Computed values

At the dielectric-dependent PBE0 level, amorphous Si0.7P0.3O2.15 on 4H-SiC (remark: a learned potential made the glass) shows a calculated band-gap energy of the gate insulator of 9.371 eV.